Simulation summary

With PET-OMat-S (machine-learned potential), we obtain for Y₃TiCd₅Si₆ (P31m, No. 157) a cell volume of 335.0 Å³ and a number of atoms in the cell of 15.
With DFT (PBEsol), we obtain for EuPtAlZn2 (Imm2) a cell volume (Z = 2) of 187.5 Å³ and a volume per atom of 18.75 Å³.